Simulation summary

| Crystal | Symmetry | Functional | Single-crystal elastic constant C11 [GPa] | Single-crystal elastic constant C12 [GPa] | Single-crystal elastic constant C13 [GPa] | Single-crystal elastic constant C22 [GPa] | Single-crystal elastic constant C23 [GPa] | Single-crystal elastic constant C33 [GPa] |
|---|---|---|---|---|---|---|---|---|
| monoclinic TiCr<sub>2</sub>Na<sub>2</sub>S<sub>6</sub> | C2/m, #12 | r²SCAN | 128 | 30.0 | 22.6 | 124 | 25.0 | 70.4 |